| Crystal | Space group | Functional | Result |
|---|---|---|---|
| Sr6PbFe4O10Cl6 | P-4m2, #115 | r2SCAN+U | unit cell volume 492.5 Å³; number of formula units Z 1 |
| HfNb2TaC4 | Pmm2, #25 | PET-OMat-S (machine-learned potential) | unit cell volume 93.01 Å³; number of atoms in the cell 8 |
| GeSi4H2Br | C2/m, #12 | r2SCAN+rVV10 | unit cell volume (32 atoms) 661.8 Å³; volume per atom 20.68 Å³ |
| Sn3PtS8 | P-3m1, #164 | PET-MAD-S 1.6+D3(BJ) (machine-learned potential) | unit cell volume (12 atoms) 259.7 Å³; volume per atom 21.64 Å³ |